Within r2SCAN, tetragonal Pd$_{4}$B (I4$_{1}$/amd) is found to have a ΔE$_{f}$ of -0.17 eV atom⁻¹.
Within r2SCAN, CO2 (Cmce) (remark: doubtful: it includes the strain energy of another functional's geometry) is found to have a ΔE$_{f}$ of -1.39 eV atom⁻¹.